DFT results

RuAsP (Pmn21)
functional: HSE06 with spin–orbit coupling
undoped conductivity σ divided by scattering time τ at 600 K: 0.00087 ×10¹⁸ per Ω m s
undoped conductivity σ divided by scattering time τ at 900 K: 0.039 ×10¹⁸ per Ω m s

cubic YRhTe (F4̄3m, #216)
functional: HSE06 with spin–orbit coupling
undoped conductivity σ divided by scattering time τ at 600 K: 0.0014 ×10¹⁸ per Ω m s
undoped conductivity σ divided by scattering time τ at 900 K: 0.040 ×10¹⁸ per Ω m s

orthorhombic CuGeON (Pmc2₁, #26)
functional: r2SCAN with spin–orbit coupling
remark: The undoped crystal's own electrons and holes change the coefficient by 10 μV/K or more up to 10¹⁸ per cm³ at 900 K, and the second set's often at heavier doping and lower temperature too. Those values hang on the gap, and on giving electrons and holes the same relaxation time. r2SCAN usually makes a gap too narrow. HSE06 gives these bands a gap of 2.30 eV
undoped conductivity σ divided by scattering time τ at 600 K: 6.9e-05 ×10¹⁸ per Ω m s
undoped conductivity σ divided by scattering time τ at 900 K: 0.0052 ×10¹⁸ per Ω m s

rhombohedral ordered Ga₀.₅Al₀.₅O (R3̄m, #166)
functional: r2SCAN with spin–orbit coupling
remark: The undoped crystal's own electrons and holes change the coefficient by 10 μV/K or more up to 10¹⁹ per cm³ at 300 K, up to 10²⁰ at 600 K and up to 10²⁰ at 900 K, and the second set's often at heavier doping and lower temperature too. Those values hang on the overlap, and on giving electrons and holes the same relaxation time. r2SCAN can close a real gap. HSE06 gives these bands a gap of 0.08 eV
undoped conductivity σ divided by scattering time τ at 300 K: 11 ×10¹⁸ per Ω m s
undoped conductivity σ divided by scattering time τ at 600 K: 20 ×10¹⁸ per Ω m s
undoped conductivity σ divided by scattering time τ at 900 K: 28 ×10¹⁸ per Ω m s

monoclinic GST (Cm, #8)
functional: HSE06 with spin–orbit coupling
conductivity-to-relaxation-time ratio (undoped, most conductive direction, 300 K): 25 ×10¹⁸ per Ω m s
conductivity-to-relaxation-time ratio (undoped, most conductive direction, 600 K): 40 ×10¹⁸ per Ω m s
conductivity-to-relaxation-time ratio (undoped, most conductive direction, 900 K): 61 ×10¹⁸ per Ω m s
second-highest principal conductivity over scattering time at 300 K without doping: 6.0 ×10¹⁸ per Ω m s
second-highest principal conductivity over scattering time at 600 K without doping: 9.0 ×10¹⁸ per Ω m s
second-highest principal conductivity over scattering time at 900 K without doping: 13 ×10¹⁸ per Ω m s

trigonal copper(I) phosphate (P3̄m1, #164)
functional: r2SCAN with spin–orbit coupling
remark: The undoped crystal's own electrons and holes change the coefficient by 10 μV/K or more up to 10¹⁹ per cm³ at 600 K and up to 10²⁰ at 900 K, and the second set's often at heavier doping and lower temperature too. Those values, of which some even have their sign reversed, hang on the gap, and on giving electrons and holes the same relaxation time. r2SCAN usually makes a gap too narrow. HSE06 gives these bands a gap of 1.96 eV
undoped conductivity σ divided by scattering time τ at 600 K: 0.019 ×10¹⁸ per Ω m s
undoped conductivity σ divided by scattering time τ at 900 K: 0.32 ×10¹⁸ per Ω m s

ZrTi2N4 (Cmcm)
functional: r2SCAN with spin–orbit coupling
remark: The undoped crystal's own electrons and holes change the coefficient by 10 μV/K or more up to 10²¹ per cm³ at 300 K, up to 10²¹ at 600 K and up to 10²¹ at 900 K, and the second set's often at heavier doping and lower temperature too. Those values hang on the overlap, and on giving electrons and holes the same relaxation time. r2SCAN can close a real gap. HSE06 gives these bands no gap
σaa/τ at zero doping and T = 300 K: 30 ×10¹⁸ per Ω m s
σaa/τ at zero doping and T = 600 K: 32 ×10¹⁸ per Ω m s
σaa/τ at zero doping and T = 900 K: 37 ×10¹⁸ per Ω m s
intrinsic electrical conductivity in the b direction divided by the relaxation time at 300 K: 21 ×10¹⁸ per Ω m s
intrinsic electrical conductivity in the b direction divided by the relaxation time at 600 K: 23 ×10¹⁸ per Ω m s
intrinsic electrical conductivity in the b direction divided by the relaxation time at 900 K: 25 ×10¹⁸ per Ω m s

SnP3 (R-3m)
functional: HSE06 with spin–orbit coupling
undoped conductivity σ divided by scattering time τ at 300 K: 300 ×10¹⁸ per Ω m s
undoped conductivity σ divided by scattering time τ at 600 K: 300 ×10¹⁸ per Ω m s
undoped conductivity σ divided by scattering time τ at 900 K: 300 ×10¹⁸ per Ω m s

orthorhombic ScPtP (Pnma, #62)
functional: HSE06 with spin–orbit coupling
σaa/τ at zero doping and T = 300 K: 23 ×10¹⁸ per Ω m s
σaa/τ at zero doping and T = 600 K: 25 ×10¹⁸ per Ω m s
σaa/τ at zero doping and T = 900 K: 28 ×10¹⁸ per Ω m s
intrinsic electrical conductivity in the b direction divided by the relaxation time at 300 K: 31 ×10¹⁸ per Ω m s
intrinsic electrical conductivity in the b direction divided by the relaxation time at 600 K: 34 ×10¹⁸ per Ω m s
intrinsic electrical conductivity in the b direction divided by the relaxation time at 900 K: 40 ×10¹⁸ per Ω m s

monoclinic Ba₃Sr₂Si₂N₆ (C2/c, #15)
functional: r2SCAN with spin–orbit coupling
conductivity-to-relaxation-time ratio (undoped, most conductive direction, 900 K): 0.00035 ×10¹⁸ per Ω m s
relaxation-time-normalized conductivity at 900 K (undoped, third-highest principal value): 0.00021 ×10¹⁸ per Ω m s

monoclinic tantalum trisulfide (P2₁/m, #11)
functional: HSE06 with spin–orbit coupling
relaxation-time-normalized conductivity at 300 K (undoped, third-highest principal value): 0.00017 ×10¹⁸ per Ω m s
relaxation-time-normalized conductivity at 600 K (undoped, third-highest principal value): 0.048 ×10¹⁸ per Ω m s
relaxation-time-normalized conductivity at 900 K (undoped, third-highest principal value): 0.35 ×10¹⁸ per Ω m s

rhombohedral gallium telluride (R3m, #160)
functional: r2SCAN with spin–orbit coupling
remark: The undoped crystal's own electrons and holes change the coefficient by 10 μV/K or more up to 10¹⁸ per cm³ at 600 K and up to 10¹⁹ at 900 K, and the second set's often at heavier doping and lower temperature too. Those values hang on the gap, and on giving electrons and holes the same relaxation time. r2SCAN usually makes a gap too narrow. HSE06 gives these bands a gap of 0.87 eV
undoped conductivity σ divided by scattering time τ at 300 K: 4.8e-05 ×10¹⁸ per Ω m s
undoped conductivity σ divided by scattering time τ at 600 K: 0.025 ×10¹⁸ per Ω m s
undoped conductivity σ divided by scattering time τ at 900 K: 0.25 ×10¹⁸ per Ω m s

orthorhombic CaBi₂O₅ (Cmcm, #63)
functional: HSE06 with spin–orbit coupling
undoped electrical conductivity over relaxation time along the c axis at 300 K: 110 ×10¹⁸ per Ω m s
undoped electrical conductivity over relaxation time along the c axis at 600 K: 110 ×10¹⁸ per Ω m s
undoped electrical conductivity over relaxation time along the c axis at 900 K: 100 ×10¹⁸ per Ω m s

chalcopyrite CuInS2 (I-42d)
functional: r2SCAN with spin–orbit coupling
remark: The undoped crystal's own electrons and holes change the coefficient by 10 μV/K or more up to 10¹⁹ per cm³ at 600 K and up to 10²⁰ at 900 K, and the second set's often at heavier doping and lower temperature too. Those values, of which some even have their sign reversed, hang on the gap, and on giving electrons and holes the same relaxation time. r2SCAN usually makes a gap too narrow. HSE06 gives these bands a gap of 1.19 eV
undoped conductivity σ divided by scattering time τ at 300 K: 0.0025 ×10¹⁸ per Ω m s
undoped conductivity σ divided by scattering time τ at 600 K: 0.19 ×10¹⁸ per Ω m s
undoped conductivity σ divided by scattering time τ at 900 K: 0.95 ×10¹⁸ per Ω m s

tetragonal TiSn₂O₄ (P4₂/mbc, #135)
functional: r2SCAN with spin–orbit coupling
remark: The undoped crystal's own electrons and holes change the coefficient by 10 μV/K or more up to 10¹⁸ per cm³ at 900 K, and the second set's often at heavier doping and lower temperature too. Those values hang on the gap, and on giving electrons and holes the same relaxation time. r2SCAN usually makes a gap too narrow
σaa/τ at zero doping and T = 600 K: 5.2e-05 ×10¹⁸ per Ω m s
σaa/τ at zero doping and T = 900 K: 0.0042 ×10¹⁸ per Ω m s
undoped electrical conductivity over relaxation time along the c axis at 600 K: 9.6e-05 ×10¹⁸ per Ω m s
undoped electrical conductivity over relaxation time along the c axis at 900 K: 0.0091 ×10¹⁸ per Ω m s

orthorhombic CdSnAsP (I2₁2₁2₁, #24)
functional: HSE06 with spin–orbit coupling
σaa/τ at zero doping and T = 600 K: 0.0020 ×10¹⁸ per Ω m s
σaa/τ at zero doping and T = 900 K: 0.044 ×10¹⁸ per Ω m s
intrinsic electrical conductivity in the b direction divided by the relaxation time at 600 K: 0.0019 ×10¹⁸ per Ω m s
intrinsic electrical conductivity in the b direction divided by the relaxation time at 900 K: 0.041 ×10¹⁸ per Ω m s
undoped electrical conductivity over relaxation time along the c axis at 600 K: 0.0021 ×10¹⁸ per Ω m s
undoped electrical conductivity over relaxation time along the c axis at 900 K: 0.045 ×10¹⁸ per Ω m s

trigonal TlPt₂S₃ (P3̄m1, #164)
functional: r2SCAN with spin–orbit coupling
remark: The undoped crystal's own electrons and holes change the coefficient by 10 μV/K or more up to 10¹⁹ per cm³ at 900 K, and the second set's often at heavier doping and lower temperature too. Those values hang on the gap, and on giving electrons and holes the same relaxation time. r2SCAN usually makes a gap too narrow. HSE06 gives these bands a gap of 1.51 eV
σaa/τ at zero doping and T = 600 K: 0.00055 ×10¹⁸ per Ω m s
σaa/τ at zero doping and T = 900 K: 0.030 ×10¹⁸ per Ω m s
undoped electrical conductivity over relaxation time along the c axis at 600 K: 0.00093 ×10¹⁸ per Ω m s
undoped electrical conductivity over relaxation time along the c axis at 900 K: 0.049 ×10¹⁸ per Ω m s

Rb2AgVS4 (Fddd)
functional: r2SCAN with spin–orbit coupling
undoped conductivity σ divided by scattering time τ at 900 K: 0.00086 ×10¹⁸ per Ω m s

orthorhombic Ag₂GeSeS₂ (Cmc2₁, #36)
functional: r2SCAN with spin–orbit coupling
remark: The undoped crystal's own electrons and holes change the coefficient by 10 μV/K or more up to 10¹⁹ per cm³ at 900 K, and the second set's often at heavier doping and lower temperature too. Those values hang on the gap, and on giving electrons and holes the same relaxation time. r2SCAN usually makes a gap too narrow. HSE06 gives these bands a gap of 1.45 eV
undoped conductivity σ divided by scattering time τ at 600 K: 0.0027 ×10¹⁸ per Ω m s
undoped conductivity σ divided by scattering time τ at 900 K: 0.064 ×10¹⁸ per Ω m s

stannite-type Cu₂CdSnTe₄
functional: HSE06 with spin–orbit coupling
undoped conductivity σ divided by scattering time τ at 300 K: 7.1e-05 ×10¹⁸ per Ω m s
undoped conductivity σ divided by scattering time τ at 600 K: 0.030 ×10¹⁸ per Ω m s
undoped conductivity σ divided by scattering time τ at 900 K: 0.29 ×10¹⁸ per Ω m s

Hg3CdS4 (I-42m)
functional: r2SCAN with spin–orbit coupling
remark: The undoped crystal's own electrons and holes change the coefficient by 10 μV/K or more up to 10¹⁸ per cm³ at 300 K, up to 10¹⁹ at 600 K and up to 10²⁰ at 900 K, and the second set's often at heavier doping and lower temperature too. Those values, of which some even have their sign reversed, hang on the gap, and on giving electrons and holes the same relaxation time. r2SCAN usually makes a gap too narrow. HSE06 gives these bands a gap of 0.82 eV
undoped conductivity σ divided by scattering time τ at 300 K: 0.035 ×10¹⁸ per Ω m s
undoped conductivity σ divided by scattering time τ at 600 K: 0.50 ×10¹⁸ per Ω m s
undoped conductivity σ divided by scattering time τ at 900 K: 1.5 ×10¹⁸ per Ω m s

tetragonal HfZr₂Pd₄Sb₄ (I4̄2m, #121)
functional: HSE06 with spin–orbit coupling
σaa/τ at zero doping and T = 600 K: 0.0028 ×10¹⁸ per Ω m s
σaa/τ at zero doping and T = 900 K: 0.074 ×10¹⁸ per Ω m s
undoped electrical conductivity over relaxation time along the c axis at 600 K: 0.0020 ×10¹⁸ per Ω m s
undoped electrical conductivity over relaxation time along the c axis at 900 K: 0.065 ×10¹⁸ per Ω m s

rhombohedral Bi₂TeI (R3̄m, #166)
functional: r2SCAN with spin–orbit coupling
remark: The undoped crystal's own electrons and holes change the coefficient by 10 μV/K or more up to 10²⁰ per cm³ at 300 K, up to 10²⁰ at 600 K and up to 10²¹ at 900 K, and the second set's often at heavier doping and lower temperature too. Those values, of which some even have their sign reversed, hang on the overlap, and on giving electrons and holes the same relaxation time. r2SCAN can close a real gap. HSE06 gives these bands no gap
σaa/τ at zero doping and T = 300 K: 11 ×10¹⁸ per Ω m s
σaa/τ at zero doping and T = 600 K: 17 ×10¹⁸ per Ω m s
σaa/τ at zero doping and T = 900 K: 20 ×10¹⁸ per Ω m s

monoclinic bismuth diselenide (C2/m, #12)
functional: r2SCAN with spin–orbit coupling
remark: The undoped crystal's own electrons and holes change the coefficient by 10 μV/K or more up to 10¹⁸ per cm³ at 600 K and up to 10¹⁹ at 900 K, and the second set's often at heavier doping and lower temperature too. Those values hang on the gap, and on giving electrons and holes the same relaxation time. r2SCAN usually makes a gap too narrow. HSE06 gives these bands a gap of 0.99 eV
conductivity-to-relaxation-time ratio (undoped, most conductive direction, 600 K): 0.0097 ×10¹⁸ per Ω m s
conductivity-to-relaxation-time ratio (undoped, most conductive direction, 900 K): 0.20 ×10¹⁸ per Ω m s
second-highest principal conductivity over scattering time at 600 K without doping: 0.0049 ×10¹⁸ per Ω m s
second-highest principal conductivity over scattering time at 900 K without doping: 0.098 ×10¹⁸ per Ω m s
relaxation-time-normalized conductivity at 600 K (undoped, third-highest principal value): 0.0038 ×10¹⁸ per Ω m s
relaxation-time-normalized conductivity at 900 K (undoped, third-highest principal value): 0.077 ×10¹⁸ per Ω m s